Simulation summary

r2SCAN meta-GGA predicts that Al1 In1 P2 [I4̄2d, no. 122] has an isochoric specific heat capacity (298 K) of 0.422 J g⁻¹ K⁻¹.